Simulation summary

Task: estimate the DFT (PBEsol) result for a neutral vacant phosphorus site in Al3N2P (No. 119) (54-atom host supercell).
Answer: density of states within about 0.4 eV of the Fermi level 0.125 states/eV per atom

Task: estimate the r²SCAN+SOC result for In5Te2SeS2 (No. 12).
Answer: density of states within about 0.4 eV of the Fermi level 0.386 states/eV per atom

Task: estimate the optPBE-vdW result for RhCo3Ni2Ga6 (No. 139) (biaxial ε∥ = +3%, (110) plane).
Answer: density of states within about 0.4 eV of the Fermi level 0.600 states/eV per atom, spin polarisation near the Fermi level -4.55 % and largest spin moment on one atom 0.420 μB

Task: estimate the DFT (r2SCAN) result for LaAlY2Ag4 (P4/nmm) (2 + 2 superlattice).
Answer: density of states within about 0.4 eV of the Fermi level 0.654 states/eV per atom

Task: estimate the M11-L result for TaNb3Co4P4 (No. 6).
Answer: density of states within about 0.4 eV of the Fermi level 0.652 states/eV per atom

Task: estimate the DFT (PBEsol) result for Gd substituting for Ti (3-fold site) in Ti8C5 (R-3m) (1 in 16).
Answer: density of states within about 0.4 eV of the Fermi level 0.576 states/eV per atom, spin polarisation near the Fermi level -2.95 %, net spin moment of the cell 7.275 μB and largest spin moment on one atom 6.831 μB

Task: estimate the DFT (r2SCAN) result for CsCd4P2Bi (C2/m).
Answer: density of states within about 0.4 eV of the Fermi level 0.106 states/eV per atom

Task: estimate the LAK result for WMo2O8 (No. 164).
Answer: density of states within about 0.4 eV of the Fermi level 0.276 states/eV per atom

Task: estimate the SG4 result for CuSnBi (No. 70).
Answer: density of states within about 0.4 eV of the Fermi level 0.404 states/eV per atom

Task: estimate the DFT (PBEsol) result for an aluminum-on-gallium substitution in Rh2Ga2Ge (No. 164) (substitution level 1/12).
Answer: density of states within about 0.4 eV of the Fermi level 0.508 states/eV per atom

Q: What does r²SCAN-L give for InBi4Se7 (No. 164) (remark: doubtful: the average over energy may be far from the value at the Fermi level itself, and can even change the other way)?
A: The density of states within about 0.4 eV of the Fermi level is 0.239 states/eV per atom.

Task: estimate the DFT (r2SCAN) result for RuNi3Si8 (No. 221) (biaxial ε∥ = +0.8%, (001) plane).
Answer: density of states within about 0.4 eV of the Fermi level 0.215 states/eV per atom and mean in-plane stress, positive in tension 1.103 GPa

Q: What does MVS give for MgHfZrIn (No. 51) (SL with (m, n) = (1, 1))?
A: The density of states within about 0.4 eV of the Fermi level is 0.777 states/eV per atom.

Task: estimate the DFT (PBEsol) result for Ag3BiSe4 (No. 25).
Answer: density of states within about 0.4 eV of the Fermi level 0.638 states/eV per atom and energy relative to the I-42m order 33.86 meV/atom

Q: What does DFT (r2SCAN) give for a silicon-on-cobalt substitution in CsCl-type TiCo (substitution level 1/16)?
A: The density of states within about 0.4 eV of the Fermi level is 0.677 states/eV per atom, the spin polarisation near the Fermi level is 64.26 %, the net spin moment of the cell is 15.07 μB and the largest spin moment on one atom is 1.473 μB.

Task: estimate the DFT (PBEsol) result for TaIr3Al2 (P63/mmc).
Answer: density of states within about 0.4 eV of the Fermi level 0.427 states/eV per atom, shear modulus (Hill average) 106.1 GPa, Young's modulus (Hill average) 278.5 GPa, elastic constant C11 415.5 GPa, elastic constant C12 196.9 GPa and elastic constant C13 161.8 GPa

Task: estimate the r²SCAN+D3(BJ)-ATM result for a mercury-on-zinc substitution in Ti2ZnN MAX phase (25% Hg-doped).
Answer: density of states within about 0.4 eV of the Fermi level 0.486 states/eV per atom

Task: estimate the DFT (PBEsol) result for a boron-on-carbon substitution in CaLa2CBi (No. 123) (16.7% B-doped).
Answer: density of states within about 0.4 eV of the Fermi level 0.590 states/eV per atom

Q: What does DFT (PBEsol) give for Ta5VAu2 (No. 115)?
A: The density of states within about 0.4 eV of the Fermi level is 1.082 states/eV per atom, the spin polarisation near the Fermi level is 8.64 % and the largest spin moment on one atom is 0.943 μB.

Q: What does MS1 give for a neutral Si-on-Au antisite in SrAuSi (P63/mmc) (24-atom cell) (remark: doubtful)?
A: The density of states within about 0.4 eV of the Fermi level is 0.353 states/eV per atom.

Task: estimate the BEEF-vdW result for Co8Ni (No. 139).
Answer: density of states within about 0.4 eV of the Fermi level 1.134 states/eV per atom, spin polarisation near the Fermi level -73.88 % and largest spin moment on one atom 1.674 μB

Task: estimate the DFT (LDA) result for NbAl5 (R-3c).
Answer: density of states within about 0.4 eV of the Fermi level 0.315 states/eV per atom

Task: estimate the optB88-vdW result for a neutral vacant palladium site (site 2 of 4) in YNb2Pd9 (No. 123) (24-atom host supercell).
Answer: density of states within about 0.4 eV of the Fermi level 0.749 states/eV per atom

Task: estimate the DFT (LDA) result for Mn3Se4 (No. 227) (in the unit cell of Ni3Se4).
Answer: density of states within about 0.4 eV of the Fermi level 0.919 states/eV per atom, spin polarisation near the Fermi level -52.68 % and largest spin moment on one atom 3.482 μB